We ran r2SCAN meta-GGA on filled skutterudite Os$_{4}$P$_{12}$Pr and found that its imaginary part of the dielectric constant due to interband transitions at 3 eV is 11 and its imaginary part of the dielectric constant due to interband transitions at 5 eV is 20.

We ran OFR2 on Br$_{5}$ClCs$_{2}$Zr [I4mm] and found that its mean atomic volume is 34 Å³ per atom.